DFT results

hexagonal LaTa<sub>7</sub>O<sub>19</sub> (P-6c2, #188), one lanthanum and one tantalum atom with their lattice sites swapped, charge: 0 | DFT-r2SCAN | energy to exchange two nearby atoms 2.93 eV
orthorhombic Ru<sub>7</sub>IrO<sub>16</sub> (Immm, #71), one iridium and one ruthenium atom with their lattice sites swapped, charge: 0 | DFT-r2SCAN | energy to exchange two nearby atoms -0.01 eV
rhombohedral Fe<sub>3</sub>AlC (R-3m, #166), one aluminum and one iron atom with their lattice sites swapped, charge: 0 | DFT-r2SCAN | energy to exchange two nearby atoms 1.61 eV
trigonal CaIr<sub>2</sub>O<sub>6</sub> (P-31m, #162), one calcium and one iridium atom with their lattice sites swapped, charge: 0 | DFT-r2SCAN | energy to exchange two nearby atoms 3.93 eV
orthorhombic Ba<sub>4</sub>In<sub>6</sub>O<sub>13</sub> (Iba2, #45), one barium and one indium atom with their lattice sites swapped, charge: 0 | DFT-r2SCAN | energy to exchange two nearby atoms 1.55 eV
hexagonal Ti<sub>2</sub>GaN (P6<sub>3</sub>/mmc, #194), one gallium and one titanium atom with their lattice sites swapped, charge: 0 | DFT-r2SCAN | energy to exchange two nearby atoms 4.08 eV
monoclinic Ag<sub>3</sub>P<sub>11</sub> (Cm, #8), one silver and one phosphorus atom with their lattice sites swapped, charge: 0 | DFT-r2SCAN (remark: ends as another defect, in which an exchanged atom lies far from the site that it was given) | energy to exchange two nearby atoms 2.63 eV
tetragonal Ba<sub>4</sub>Zr<sub>3</sub>TiO<sub>12</sub> (I4mm, #107), one titanium and one zirconium atom with their lattice sites swapped, charge: 0 | DFT-r2SCAN | energy to exchange two nearby atoms -0.21 eV
MgZn2O3 (Cc), Mg and Zn on each other's sites, charge: 0 | DFT-r2SCAN | energy to exchange two nearby atoms 0.02 eV
trigonal V<sub>6</sub>C<sub>5</sub> (P3<sub>1</sub>12, #151), one carbon and one vanadium atom with their lattice sites swapped, charge: 0 | DFT-r2SCAN (remark: ends as another defect, in which an exchanged atom lies far from the site that it was given) | energy to exchange two nearby atoms 9.37 eV
gamma-MoC, one carbon and one molybdenum atom with their lattice sites swapped, charge: 0 | DFT-r2SCAN (remark: ends as another defect, in which an exchanged atom lies far from the site that it was given) | energy to exchange two nearby atoms 14.15 eV
monoclinic Ba<sub>3</sub>Y<sub>2</sub>Cu<sub>2</sub>PtO<sub>10</sub> (C2/m, #12), one copper and one platinum atom with their lattice sites swapped, charge: 0 | DFT-r2SCAN | energy to exchange two nearby atoms 1.22 eV
hexagonal Zr<sub>5</sub>AgPb<sub>3</sub> (P6<sub>3</sub>/mcm, #193), one silver and one lead atom with their lattice sites swapped, charge: 0 | DFT-r2SCAN | energy to exchange two nearby atoms 0.73 eV
orthorhombic Ta<sub>2</sub>S (Pbcm, #57), one sulfur and one tantalum atom with their lattice sites swapped, charge: 0 | DFT-r2SCAN (remark: ends as another defect, in which an exchanged atom lies far from the site that it was given) | energy to exchange two nearby atoms 3.09 eV